crystal & space group & functional & remark & magnetic moment [μB/formula unit] \\
\hline
Ir2ThP2 & P4/nmm & r²SCAN & the magnetic order is undecided & 0.00 \\